Computed values

Ti6CuZn (P4/mmm)
functional: r2SCAN
energy above hull: 74 meV/atom
cohesive energy: 4.22 eV/atom
states at Fermi level: 1.20 per eV per atom
unenhanced Sommerfeld coefficient: 22.64 mJ/(mol K²)
density: 5.45 g/cm³

Zr₉Re₄B (#194)
functional: r2SCAN
energy above hull: 12 meV/atom
cohesive energy: 6.56 eV/atom
states at Fermi level: 0.67 per eV per atom
unenhanced Sommerfeld coefficient: 22.1 mJ/(mol K²)
density: 9.67 g/cm³
formation energy with spin-orbit coupling: -0.302 eV/atom

PbSb2O6-type MnSb₂O₆
functional: r2SCAN+U
isochoric heat capacity (50 K): 22.5 J/(mol K)
isochoric heat capacity (100 K): 63.0 J/(mol K)
isochoric heat capacity (200 K): 126.0 J/(mol K)
isochoric heat capacity (298 K): 164.7 J/(mol K)
isochoric heat capacity (600 K): 206.1 J/(mol K)
isochoric heat capacity (1000 K): 217.8 J/(mol K)

VPt₈, (110) thin film, thickness ~12 Å, Au replacing the outermost Pt atoms
functional: PBEsol+DMFT
electronic heat capacity coefficient γ: 20.502 mJ/(mol K²)

MnCu2Al3 (P4/mmm)
functional: r2SCAN
energy above hull: 18 meV/atom
cohesive energy: 3.88 eV/atom
states at Fermi level: 0.25 per eV per atom
unenhanced Sommerfeld coefficient: 3.54 mJ/(mol K²)
density: 5.53 g/cm³

Fe₃Pd₄Cu (#139)
functional: r2SCAN
energy above hull: 18 meV/atom
cohesive energy: 4.41 eV/atom
states at Fermi level: 0.59 per eV per atom
unenhanced Sommerfeld coefficient: 11.20 mJ/(mol K²)
density: 10 g/cm³

Li2SnF6 (P-31m), element: Sn
functional: r2SCAN, harmonic
ratio of the lowest phonon gap's upper edge to its lower (1 if there is no gap) by r2SCAN: 1
zero-point energy by r2SCAN: 57.9 meV per atom
vibrational entropy at 298 K by r2SCAN: 186.3 J/(mol K)
mean frequency of Sn's vibrations by r2SCAN: 218 cm⁻¹
mean force constant of Sn by r2SCAN: 559 N/m
root-mean-square displacement of Sn along one axis at 0 K by r2SCAN: 0.0331 Å

Ni₃C (#182), +0.75% equibiaxial strain in (101̄0)
functional: PBEsol+DMFT
electronic heat capacity coefficient γ: 7.468 mJ/(mol K²)

Cu₂NpO₄ (#12)
functional: r2SCAN
energy above hull: 127 meV/atom
cohesive energy: 5.25 eV/atom
states at Fermi level: 0.33 per eV per atom
unenhanced Sommerfeld coefficient: 5.39 mJ/(mol K²)
density: 7.92 g/cm³
formation energy with spin-orbit coupling: -1.923 eV/atom

CaAu7In2Si2 (C2/m)
functional: r2SCAN
energy above hull: 95 meV/atom
cohesive energy: 3.59 eV/atom
states at Fermi level: 0.35 per eV per atom
unenhanced Sommerfeld coefficient: 10.0 mJ/(mol K²)
density: 11.09 g/cm³
formation energy with spin-orbit coupling: -0.247 eV/atom

YAg₃Ga₃ (#11)
functional: r2SCAN
energy above hull: 89 meV/atom
cohesive energy: 3.29 eV/atom
states at Fermi level: 0.32 per eV per atom
unenhanced Sommerfeld coefficient: 5.25 mJ/(mol K²)
density: 7.96 g/cm³

Au₂In₂Bi (#36)
functional: r2SCAN
energy above hull: 87 meV/atom
cohesive energy: 2.92 eV/atom
states at Fermi level: 0.34 per eV per atom
unenhanced Sommerfeld coefficient: 3.95 mJ/(mol K²)
density: 11.66 g/cm³
formation energy with spin-orbit coupling: -0.127 eV/atom

Sc3Pt2In3 (P-62m)
functional: r2SCAN
energy above hull: 0.0 meV/atom
cohesive energy: 4.79 eV/atom
states at Fermi level: 0.56 per eV per atom
unenhanced Sommerfeld coefficient: 10.48 mJ/(mol K²)
density: 8.92 g/cm³
formation energy with spin-orbit coupling: -0.953 eV/atom

Ca₂Au₃ (#127)
functional: r2SCAN
energy above hull: 30 meV/atom
cohesive energy: 3.67 eV/atom
states at Fermi level: 0.33 per eV per atom
unenhanced Sommerfeld coefficient: 3.85 mJ/(mol K²)
density: 9.61 g/cm³
formation energy with spin-orbit coupling: -0.773 eV/atom

LiPd5Tl2 (I4/mmm)
functional: r2SCAN
energy above hull: 12 meV/atom
cohesive energy: 3.61 eV/atom
states at Fermi level: 0.41 per eV per atom
unenhanced Sommerfeld coefficient: 7.76 mJ/(mol K²)
density: 11.98 g/cm³
formation energy with spin-orbit coupling: -0.332 eV/atom

Ni2Pt3Ag (P-3m1)
functional: r2SCAN
energy above hull: 23 meV/atom
cohesive energy: 4.96 eV/atom
states at Fermi level: 0.62 per eV per atom
unenhanced Sommerfeld coefficient: 8.76 mJ/(mol K²)
density: 15.66 g/cm³
formation energy with spin-orbit coupling: -0.080 eV/atom

Sc2AuAl (P4/mmm)
functional: r2SCAN
energy above hull: 60 meV/atom
cohesive energy: 4.40 eV/atom
states at Fermi level: 0.52 per eV per atom
unenhanced Sommerfeld coefficient: 4.92 mJ/(mol K²)
density: 6.74 g/cm³
formation energy with spin-orbit coupling: -0.657 eV/atom

Pd5Ga2Sn (I4/mcm)
functional: r2SCAN
energy above hull: 44 meV/atom
cohesive energy: 4.25 eV/atom
states at Fermi level: 0.34 per eV per atom
unenhanced Sommerfeld coefficient: 6.40 mJ/(mol K²)
density: 10.52 g/cm³
formation energy with spin-orbit coupling: -0.561 eV/atom

CaRhAl5 (P4/mmm)
functional: PBEsol+DMFT
electronic heat capacity coefficient γ: 4.998 mJ/(mol K²)

MgCu₅S₅Se (#156), -1.5% equibiaxial strain in (0001)
functional: PBEsol+DMFT
electronic heat capacity coefficient γ: 19.88 mJ/(mol K²)

Mo₂B (#87), spin-orbit: if heavy
functional: r2SCAN with the coupling to phonons
Sommerfeld coefficient γ in r2SCAN, with any correction for spin-orbit coupling: 8.02 mJ/(mol K²)
expt.: Mo2B (I4/mcm): Sommerfeld coefficient 8.52 mJ/(mol K²)

Bi₂HgPuO₈ (#65)
functional: r2SCAN
energy above hull: 86 meV/atom
cohesive energy: 4.02 eV/atom
states at Fermi level: 0.12 per eV per atom
unenhanced Sommerfeld coefficient: 3.5 mJ/(mol K²)
density: 9.04 g/cm³
formation energy with spin-orbit coupling: -1.401 eV/atom

Ba₃La₃MgSe₈ (#166)
functional: r2SCAN+rVV10
energy above hull: 91 meV/atom
cohesive energy: 5.02 eV/atom
states at Fermi level: 0.26 per eV per atom
unenhanced Sommerfeld coefficient: 9.2 mJ/(mol K²)
density: 5.04 g/cm³

CsI₂Br (#62)
functional: r2SCAN+rVV10
vibrational entropy (50 K): 61.2 J/(mol K)
vibrational entropy (100 K): 118.0 J/(mol K)
vibrational entropy (200 K): 183.2 J/(mol K)
vibrational entropy (298 K): 222.4 J/(mol K)
vibrational entropy (600 K): 291.6 J/(mol K)
vibrational entropy (1000 K): 342.4 J/(mol K)

Co2AgAl4 (R3m), (11-20) surface, 5.6 Å film
functional: PBEsol+DMFT
electronic heat capacity coefficient γ: 55.097 mJ/(mol K²)

MoCrAl₃Si (#5)
functional: r2SCAN, quasi-harmonic to first order, at constant pressure, with the electrons' part, if any
heat capacity at constant pressure at 300 K by r2SCAN: 135.0 J/(mol K)

Rh₂Pt₈Zn (#12)
functional: r2SCAN
energy above hull: 18 meV/atom
cohesive energy: 5.40 eV/atom
states at Fermi level: 1.25 per eV per atom
unenhanced Sommerfeld coefficient: 32.3 mJ/(mol K²)
density: 18.63 g/cm³
formation energy with spin-orbit coupling: -0.134 eV/atom

CdSiSb₂ (#122)
functional: PET-OMAD-S (machine-learned potential)
lowest optical phonon at the zone centre (negative if imaginary): 33.62 cm⁻¹
mean linear thermal expansion coefficient at 300 K: 5.233 10⁻⁶/K
mean Grüneisen parameter at 300 K: 0.591
heat capacity at constant pressure at 300 K: 93.88 J/(mol K)
entropy at 298.15 K: 158.84 J/(mol K)

Cu3Sb
functional: r2SCAN
volume change on forming from the elements: -11.28 %
heat of formation: 38.76 kJ/mol
energy above competing phases: 38.76 kJ/mol
Young's modulus: 71.900 GPa
bulk modulus: 97.7 GPa
shear modulus: 26.1 GPa

TaMnB2 (Pnma)
functional: r2SCAN
energy above hull: 101 meV/atom
cohesive energy: 6.47 eV/atom
states at Fermi level: 0.36 per eV per atom
unenhanced Sommerfeld coefficient: 3.36 mJ/(mol K²)
density: 10.96 g/cm³
formation energy with spin-orbit coupling: -0.574 eV/atom

NbPdGe (I4mm)
functional: PBEsol+DMFT
electronic heat capacity coefficient γ: 5.211 mJ/(mol K²)

MgRu2CoC (P4/mmm)
functional: PBEsol+DMFT
electronic heat capacity coefficient γ: 18.375 mJ/(mol K²)